DFT results

Sc$_{2}$Fe$_{3}$Al (space group R$\bar{3}$m, no. 166) by r2SCAN -> average Bader volume of Sc 11.5 Å^3, average Bader volume of Fe 18.6 Å^3, average Bader volume of Al 13.1 Å^3